When Cs2Pu2O7 in I4/mmm, No. 139 is calculated with DFT-r2SCAN, the atomic volume is 19.1 Å^3/atom.

When Li5Pb2Cl13 in P-1, No. 2 (gap: HSE06, wavelength: 589, thickness: 500) is calculated with r²SCAN with spin-orbit coupling, by independent particles and with the shift to HSE06's gap, at 589 nm, the refractive index at 589 nm including spin-orbit coupling (for photon energies below the direct gap) is 2.07 and the SOC-included birefringence at 589 nm (if the photon energy is less than the direct gap) is 0.096.